Simulation summary

At the r2SCAN level, monoclinic Be1 Ir2 Si1 (No. 4) shows a magnetic moment per formula unit of 0.00 μB. At the PBEsol level, Zr4NbN2 (I4/mmm) shows a magnetic moment of 0.00 μB per formula unit.